Computed values

HSE06+SOC predicts that Hf2Se3S [P-3m1] has a undoped conductivity over relaxation time (600 K) of 0.00025 ×10¹⁸ per Ω m s and a undoped conductivity over relaxation time (900 K) of 0.016 ×10¹⁸ per Ω m s. r2SCAN+SOC gives CaAg2PdF6 [C2/m] (remark: The undoped crystal's own electrons and holes change the coefficient by 10 μV/K or more up to 10¹⁸ per cm³ at 900 K, and the second set's often at heavier doping and lower temperature too. Those values hang on the gap, and on giving electrons and holes the same relaxation time. r2SCAN usually makes a gap too narrow. HSE06 gives these bands a gap of 3.35 eV; The holes are so heavy that they may hop rather than move in bands, which the calculation assumes) a undoped conductivity over relaxation time (best conducting, 900 K) of 0.00098 ×10¹⁸ per Ω m s, a undoped conductivity over relaxation time (second, 900 K) of 0.00035 ×10¹⁸ per Ω m s and a undoped conductivity over relaxation time (third, 900 K) of 0.00019 ×10¹⁸ per Ω m s. HSE06+SOC predicts that Ba2MgP2 [Ibam] has a undoped conductivity over relaxation time (600 K) of 1.5e-05 ×10¹⁸ per Ω m s and a undoped conductivity over relaxation time (900 K) of 0.0020 ×10¹⁸ per Ω m s. HSE06+SOC gives Sc2S3 [Fddd] a undoped conductivity over relaxation time (a, 900 K) of 5e-05 ×10¹⁸ per Ω m s, a undoped conductivity over relaxation time (b, 900 K) of 5.2e-05 ×10¹⁸ per Ω m s and a undoped conductivity over relaxation time (c, 900 K) of 4.3e-05 ×10¹⁸ per Ω m s. HSE06+SOC gives TaP [I41md] a undoped conductivity over relaxation time (a, 300 K) of 24 ×10¹⁸ per Ω m s, a undoped conductivity over relaxation time (a, 600 K) of 38 ×10¹⁸ per Ω m s, a undoped conductivity over relaxation time (a, 900 K) of 53 ×10¹⁸ per Ω m s, a undoped conductivity over relaxation time (c, 300 K) of 6.1 ×10¹⁸ per Ω m s, a undoped conductivity over relaxation time (c, 600 K) of 12 ×10¹⁸ per Ω m s and a undoped conductivity over relaxation time (c, 900 K) of 18 ×10¹⁸ per Ω m s. HSE06+SOC gives Tl2CdGeTe4 [I-42m] a undoped conductivity over relaxation time (a, 300 K) of 2.5e-05 ×10¹⁸ per Ω m s, a undoped conductivity over relaxation time (a, 600 K) of 0.022 ×10¹⁸ per Ω m s, a undoped conductivity over relaxation time (a, 900 K) of 0.26 ×10¹⁸ per Ω m s, a undoped conductivity over relaxation time (c, 300 K) of 1.3e-05 ×10¹⁸ per Ω m s, a undoped conductivity over relaxation time (c, 600 K) of 0.012 ×10¹⁸ per Ω m s and a undoped conductivity over relaxation time (c, 900 K) of 0.16 ×10¹⁸ per Ω m s. r2SCAN+SOC gives Sn2As2Te5 [P-3m1] (remark: The undoped crystal's own electrons and holes change the coefficient by 10 μV/K or more up to 10¹⁹ per cm³ at 300 K, up to 10²⁰ at 600 K and up to 10²⁰ at 900 K, and the second set's often at heavier doping and lower temperature too. Those values hang on the gap, and on giving electrons and holes the same relaxation time. r2SCAN usually makes a gap too narrow) a undoped conductivity over relaxation time (a, 300 K) of 1.7 ×10¹⁸ per Ω m s, a undoped conductivity over relaxation time (a, 600 K) of 8.1 ×10¹⁸ per Ω m s, a undoped conductivity over relaxation time (a, 900 K) of 17 ×10¹⁸ per Ω m s, a undoped conductivity over relaxation time (c, 300 K) of 0.70 ×10¹⁸ per Ω m s, a undoped conductivity over relaxation time (c, 600 K) of 3.4 ×10¹⁸ per Ω m s and a undoped conductivity over relaxation time (c, 900 K) of 8.1 ×10¹⁸ per Ω m s. HSE06+SOC predicts that Ag3Bi3SnSe8 [R-3m] has a undoped conductivity over relaxation time (300 K) of 0.00051 ×10¹⁸ per Ω m s, a undoped conductivity over relaxation time (600 K) of 0.12 ×10¹⁸ per Ω m s and a undoped conductivity over relaxation time (900 K) of 0.96 ×10¹⁸ per Ω m s. HSE06+SOC predicts that Ag2TeSe2S [Cc] has a undoped conductivity over relaxation time (best conducting, 600 K) of 6.5e-05 ×10¹⁸ per Ω m s, a undoped conductivity over relaxation time (best conducting, 900 K) of 0.0067 ×10¹⁸ per Ω m s, a undoped conductivity over relaxation time (second, 600 K) of 4.4e-05 ×10¹⁸ per Ω m s, a undoped conductivity over relaxation time (second, 900 K) of 0.0050 ×10¹⁸ per Ω m s, a undoped conductivity over relaxation time (third, 600 K) of 2.2e-05 ×10¹⁸ per Ω m s and a undoped conductivity over relaxation time (third, 900 K) of 0.0026 ×10¹⁸ per Ω m s. r2SCAN+SOC predicts that BaNbO3 [P63/mmc] (remark: The undoped crystal's own electrons and holes change the coefficient by 10 μV/K or more up to 10¹⁹ per cm³ at 300 K, up to 10²⁰ at 600 K and up to 10²⁰ at 900 K, and the second set's often at heavier doping and lower temperature too. Those values hang on the gap, and on giving electrons and holes the same relaxation time. r2SCAN usually makes a gap too narrow. HSE06 gives these bands a gap of 0.84 eV) has a undoped conductivity over relaxation time (300 K) of 0.52 ×10¹⁸ per Ω m s, a undoped conductivity over relaxation time (600 K) of 3.1 ×10¹⁸ per Ω m s and a undoped conductivity over relaxation time (900 K) of 7.2 ×10¹⁸ per Ω m s. r2SCAN+SOC predicts that Cu2HgSnTe2S2 [Fmm2] (remark: The undoped crystal's own electrons and holes change the coefficient by 10 μV/K or more up to 10²⁰ per cm³ at 300 K, up to 10²⁰ at 600 K and up to 10²¹ at 900 K, and the second set's often at heavier doping and lower temperature too. Those values, of which some even have their sign reversed, hang on the overlap, and on giving electrons and holes the same relaxation time. r2SCAN can close a real gap. HSE06 gives these bands a gap of 0.23 eV) has a undoped conductivity over relaxation time (c, 300 K) of 4.4 ×10¹⁸ per Ω m s, a undoped conductivity over relaxation time (c, 600 K) of 6.2 ×10¹⁸ per Ω m s and a undoped conductivity over relaxation time (c, 900 K) of 8.9 ×10¹⁸ per Ω m s. r2SCAN+SOC predicts that Sn5TeSe4 [C2/m] (remark: The undoped crystal's own electrons and holes change the coefficient by 10 μV/K or more up to 10¹⁸ per cm³ at 300 K, up to 10¹⁹ at 600 K and up to 10²⁰ at 900 K, and the second set's often at heavier doping and lower temperature too. Those values, of which some even have their sign reversed, hang on the gap, and on giving electrons and holes the same relaxation time. r2SCAN usually makes a gap too narrow. HSE06 gives these bands a gap of 0.14 eV) has a undoped conductivity over relaxation time (300 K) of 0.34 ×10¹⁸ per Ω m s, a undoped conductivity over relaxation time (600 K) of 3.7 ×10¹⁸ per Ω m s and a undoped conductivity over relaxation time (900 K) of 10 ×10¹⁸ per Ω m s. HSE06+SOC gives CuGaSeS [Cc] a undoped conductivity over relaxation time (best conducting, 900 K) of 0.00011 ×10¹⁸ per Ω m s, a undoped conductivity over relaxation time (second, 900 K) of 9.9e-05 ×10¹⁸ per Ω m s and a undoped conductivity over relaxation time (third, 900 K) of 9.8e-05 ×10¹⁸ per Ω m s. HSE06+SOC predicts that CsMo3S3 [P63/m] has a undoped conductivity over relaxation time (300 K) of 64 ×10¹⁸ per Ω m s, a undoped conductivity over relaxation time (600 K) of 76 ×10¹⁸ per Ω m s and a undoped conductivity over relaxation time (900 K) of 79 ×10¹⁸ per Ω m s. HSE06+SOC predicts that KPt2Se3 [R-3m] has a undoped conductivity over relaxation time (900 K) of 0.0019 ×10¹⁸ per Ω m s. r2SCAN+SOC predicts that Ca3InP3 [Pnma] has a undoped conductivity over relaxation time (600 K) of 1.5e-05 ×10¹⁸ per Ω m s and a undoped conductivity over relaxation time (900 K) of 0.0020 ×10¹⁸ per Ω m s. r2SCAN+SOC gives Ti3Pd4Sb4 [I-42m] (remark: The undoped crystal's own electrons and holes change the coefficient by 10 μV/K or more up to 10¹⁸ per cm³ at 600 K and up to 10¹⁹ at 900 K, and the second set's often at heavier doping and lower temperature too. Those values hang on the gap, and on giving electrons and holes the same relaxation time) a undoped conductivity over relaxation time (600 K) of 0.013 ×10¹⁸ per Ω m s and a undoped conductivity over relaxation time (900 K) of 0.24 ×10¹⁸ per Ω m s. hybrid DFT (HSE06) predicts that Li3DySb2 [P-3m1] has a undoped conductivity over relaxation time (a, 300 K) of 0.14 ×10¹⁸ per Ω m s, a undoped conductivity over relaxation time (a, 600 K) of 1.2 ×10¹⁸ per Ω m s, a undoped conductivity over relaxation time (a, 900 K) of 3.3 ×10¹⁸ per Ω m s, a undoped conductivity over relaxation time (c, 300 K) of 0.34 ×10¹⁸ per Ω m s, a undoped conductivity over relaxation time (c, 600 K) of 2.7 ×10¹⁸ per Ω m s and a undoped conductivity over relaxation time (c, 900 K) of 6.5 ×10¹⁸ per Ω m s. HSE06+SOC gives LaBi [Fm-3m] a undoped conductivity over relaxation time (300 K) of 82 ×10¹⁸ per Ω m s, a undoped conductivity over relaxation time (600 K) of 83 ×10¹⁸ per Ω m s and a undoped conductivity over relaxation time (900 K) of 86 ×10¹⁸ per Ω m s. HSE06+SOC gives Ba3Si4P6 [P21/m] a undoped conductivity over relaxation time (600 K) of 0.00012 ×10¹⁸ per Ω m s and a undoped conductivity over relaxation time (900 K) of 0.0076 ×10¹⁸ per Ω m s. r2SCAN+SOC gives Cu2ZrTeSe2 [C2/m] (remark: The undoped crystal's own electrons and holes change the coefficient by 10 μV/K or more up to 10¹⁸ per cm³ at 300 K, up to 10¹⁹ at 600 K and up to 10²⁰ at 900 K, and the second set's often at heavier doping and lower temperature too. Those values hang on the gap, and on giving electrons and holes the same relaxation time. r2SCAN usually makes a gap too narrow. HSE06 gives these bands a gap of 0.57 eV) a undoped conductivity over relaxation time (third, 300 K) of 0.011 ×10¹⁸ per Ω m s, a undoped conductivity over relaxation time (third, 600 K) of 0.18 ×10¹⁸ per Ω m s and a undoped conductivity over relaxation time (third, 900 K) of 0.52 ×10¹⁸ per Ω m s. HSE06+SOC gives Ca3BiAs [Pmmn] a undoped conductivity over relaxation time (600 K) of 0.00088 ×10¹⁸ per Ω m s and a undoped conductivity over relaxation time (900 K) of 0.032 ×10¹⁸ per Ω m s. r2SCAN+SOC predicts that SrAg2O4 [I41/a] (remark: The undoped crystal's own electrons and holes change the coefficient by 10 μV/K or more up to 10¹⁹ per cm³ at 900 K, and the second set's often at heavier doping and lower temperature too. Those values hang on the gap, and on giving electrons and holes the same relaxation time. r2SCAN usually makes a gap too narrow. HSE06 gives these bands a gap of 2.47 eV; The holes are so heavy that they may hop rather than move in bands, which the calculation assumes) has a undoped conductivity over relaxation time (900 K) of 0.0051 ×10¹⁸ per Ω m s. r2SCAN+SOC gives PtSi3As2 [P1] (remark: The undoped crystal's own electrons and holes change the coefficient by 10 μV/K or more up to 10¹⁸ per cm³ at 600 K and up to 10¹⁹ at 900 K, and the second set's often at heavier doping and lower temperature too. Those values, of which some even have their sign reversed, hang on the gap, and on giving electrons and holes the same relaxation time. r2SCAN usually makes a gap too narrow. HSE06 gives these bands a gap of 0.76 eV) a undoped conductivity over relaxation time (third, 300 K) of 3.2e-05 ×10¹⁸ per Ω m s, a undoped conductivity over relaxation time (third, 600 K) of 0.025 ×10¹⁸ per Ω m s and a undoped conductivity over relaxation time (third, 900 K) of 0.38 ×10¹⁸ per Ω m s. r2SCAN+SOC predicts that SiAsS3 [C2/m] has a undoped conductivity over relaxation time (best conducting, 900 K) of 0.00011 ×10¹⁸ per Ω m s, a undoped conductivity over relaxation time (second, 900 K) of 9.1e-05 ×10¹⁸ per Ω m s and a undoped conductivity over relaxation time (third, 900 K) of 4.2e-05 ×10¹⁸ per Ω m s. r2SCAN+SOC predicts that MgIn2Se2S2 [R-3m] has a undoped conductivity over relaxation time (900 K) of 0.00048 ×10¹⁸ per Ω m s. HSE06+SOC gives Hg5Te4Se [R3m] a undoped conductivity over relaxation time (a, 300 K) of 0.70 ×10¹⁸ per Ω m s, a undoped conductivity over relaxation time (a, 600 K) of 1.9 ×10¹⁸ per Ω m s and a undoped conductivity over relaxation time (a, 900 K) of 3.3 ×10¹⁸ per Ω m s. r2SCAN+SOC gives Cd3O2S [Cc] (remark: The undoped crystal's own electrons and holes change the coefficient by 10 μV/K or more up to 10¹⁹ per cm³ at 600 K and up to 10²⁰ at 900 K, and the second set's often at heavier doping and lower temperature too. Those values, of which some even have their sign reversed, hang on the gap, and on giving electrons and holes the same relaxation time. r2SCAN usually makes a gap too narrow. HSE06 gives these bands a gap of 1.14 eV) a undoped conductivity over relaxation time (300 K) of 0.00053 ×10¹⁸ per Ω m s, a undoped conductivity over relaxation time (600 K) of 0.095 ×10¹⁸ per Ω m s and a undoped conductivity over relaxation time (900 K) of 0.65 ×10¹⁸ per Ω m s. r2SCAN+SOC gives CaPtP [Pmc21] (remark: The undoped crystal's own electrons and holes change the coefficient by 10 μV/K or more up to 10²⁰ per cm³ at 300 K, up to 10²⁰ at 600 K and up to 10²¹ at 900 K, and the second set's often at heavier doping and lower temperature too. Those values, of which some even have their sign reversed, hang on the overlap, and on giving electrons and holes the same relaxation time. r2SCAN can close a real gap. HSE06 gives these bands no gap) a undoped conductivity over relaxation time (300 K) of 10 ×10¹⁸ per Ω m s, a undoped conductivity over relaxation time (600 K) of 12 ×10¹⁸ per Ω m s and a undoped conductivity over relaxation time (900 K) of 15 ×10¹⁸ per Ω m s. HSE06+SOC gives Ba2ZnN2 [I4/mmm] a undoped conductivity over relaxation time (a, 600 K) of 5.4e-05 ×10¹⁸ per Ω m s, a undoped conductivity over relaxation time (a, 900 K) of 0.0059 ×10¹⁸ per Ω m s, a undoped conductivity over relaxation time (c, 600 K) of 7.5e-05 ×10¹⁸ per Ω m s and a undoped conductivity over relaxation time (c, 900 K) of 0.0083 ×10¹⁸ per Ω m s. r2SCAN+SOC predicts that DyPt3B [P4mm] (remark: The undoped crystal's own electrons and holes change the coefficient by 10 μV/K or more up to 10²¹ per cm³ at 300 K, up to 10²¹ at 600 K and up to 10²¹ at 900 K, and the second set's often at heavier doping and lower temperature too. Those values, of which some even have their sign reversed, hang on the overlap, and on giving electrons and holes the same relaxation time. r2SCAN can close a real gap. In the DFT code and without spin-orbit coupling, HSE06 gives these bands no gap) has a undoped conductivity over relaxation time (300 K) of 340 ×10¹⁸ per Ω m s, a undoped conductivity over relaxation time (600 K) of 340 ×10¹⁸ per Ω m s and a undoped conductivity over relaxation time (900 K) of 350 ×10¹⁸ per Ω m s. HSE06+SOC gives BeCdGe2P4 [I-4] a undoped conductivity over relaxation time (900 K) of 0.00022 ×10¹⁸ per Ω m s.